Compound & Symmetry & Method & Remark & Harmonic average of the effective mass of holes over crystal directions [mₑ] \\
\hline
monoclinic C$_6$Cl$_6$ & P2$_1$/c & r²SCAN+D3(BJ) & doubtful & 1.869 \\